Computed values

r²SCAN run on IrCo (space group P-3m1) (remark: other calculations of this phase find no net moment) finished: total magnetic moment per formula unit = 1.96 μB
r²SCAN run on orthorhombic Cr3MnFe4Al8Si8 (space group Cmm2) (remark: the magnetic order is undecided) finished: total magnetic moment per formula unit = 1.00 μB
r2SCAN+rVV10 run on AgSn2IrS6 (space group C2/m) finished: total magnetic moment per formula unit = 0.00 μB
B3LYP run on orthorhombic Li12Mn4SO11 (space group Amm2) (remark: not the ground state) finished: total magnetic moment per formula unit = 16.00 μB
r²SCAN run on trigonal Ti17Ta3PtAu11C16 (space group P-3m1) finished: total magnetic moment per formula unit = 0.00 μB
r²SCAN run on cubic AmP (space group Fm-3m) finished: total magnetic moment per formula unit = 6.0 μB
r²SCAN run on tetragonal Fe6PtPdAg2 (space group P4mm) (remark: another spin order may be lower) finished: total magnetic moment per formula unit = 18.72 μB
r2SCAN+rVV10 run on rhombohedral K4AgAsSe (space group R3m) finished: total magnetic moment per formula unit = 0.00 μB
r2SCAN+rVV10 run on KLi2OsBr8 (space group P-1) finished: total magnetic moment per formula unit = 0.00 μB
LDA (VWN) run on tetragonal HfAl2Mn3 (space group P4/mmm) (remark: doubtful: the result may owe much to the strain of another method's geometry; another spin order may be lower) finished: total magnetic moment per formula unit = 6.16 μB
r²SCAN run on tetragonal AlGe2 (space group I4_1/amd) finished: total magnetic moment per formula unit = 0.00 μB
r2SCAN+rVV10 run on monoclinic In2Te5 (space group C2/m) finished: total magnetic moment per formula unit = 0.00 μB